{"compound": "BaPd2Sn", "space_group": "Pmmn", "method": "PBEsol", "total magnetic moment [μB/formula unit]": 0.00}
{"compound": "Ba₂MnCoO₆", "space_group": "P4/mmm", "method": "PBEsol", "remark": "another spin order may be lower", "total magnetic moment [μB/formula unit]": 5.48}
{"compound": "SrCuF₄", "space_group": "I4/mcm", "method": "r2SCAN+U", "total magnetic moment [μB/formula unit]": 0.00}
{"compound": "KLi2CuCl4", "space_group": "I-42m", "method": "r2SCAN+rVV10", "total magnetic moment [μB/formula unit]": 0.00}
{"compound": "Fe₄IrMnSi₂", "space_group": "P4̄m2", "method": "TM", "total magnetic moment [μB/formula unit]": 9.56}
{"compound": "CsRbNb₂N₄", "space_group": "Pbca", "method": "r²SCAN", "total magnetic moment [μB/formula unit]": 0.00}
{"compound": "Zr₃AsTe₃", "space_group": "R3m", "method": "r2SCAN+rVV10", "total magnetic moment [μB/formula unit]": 0.44}
{"compound": "C₂₀H₃₀F₆FeP", "space_group": "C2/m", "method": "r2SCAN+rVV10", "total magnetic moment [μB/formula unit]": 1.00}
{"compound": "W2Co3Cu", "space_group": "R-3m", "method": "PBEsol", "remark": "another spin order may be lower", "total magnetic moment [μB/formula unit]": 1.34}
{"compound": "Y₄Co₄InGa", "space_group": "C2", "method": "vdW-DF-cx", "remark": "another spin order may be lower", "total magnetic moment [μB/formula unit]": 1.17}
{"compound": "Li₂FeNiF₆", "space_group": "P1̄", "method": "PBE+U", "remark": "another spin order may be lower", "total magnetic moment [μB/formula unit]": 2.0}
{"compound": "TiVCl₆", "space_group": "Pnn2", "method": "PBE", "total magnetic moment [μB/formula unit]": 3.00}